ZnSnO2 (C2/m, No. 12) by r2SCAN => electrons per atom (filled shells, O 2p) 5.2, band centre from the valence band top (filled shells, O 2p) -3.86 eV